r2SCAN meta-GGA run on CrZrSi2 (space group Pbam) finished: closest Si–Si contact distance = 2.36 Å, closest Cr–Si contact distance = 2.42 Å, closest Zr–Si contact distance = 2.74 Å